Calculated properties

Compound	Symmetry	System	Method	Density of states within about 0.2 eV of the Fermi level [states/eV per atom]	Mean Fermi velocity [10⁵ m/s]
orthorhombic Ru3Ni	Cmmm	at the lattice parameters of Fe3Ni	DFT (LDA)	1.374	3.149